## CrAg3Se4 (space group P-43m, cubic)
DFT-LDA results
remark: doubtful
unit cell volume: 214.6 Å³
number of formula units Z: 1

## brucite Mg(OH)2 (space group P-3m1)
revPBE+D3 results
unit cell volume (Z = 1): 39.50 Å³

## vanadium disulfide (space group R3m, rhombohedral)
rVV10 results
unit cell volume (hexagonal axes, 9 atoms): 160.3 Å³

## Hf5Ga4 (space group P63/mcm, hexagonal)
GGA-PBEsol results
unit cell volume: 328.9 Å³
number of formula units Z: 2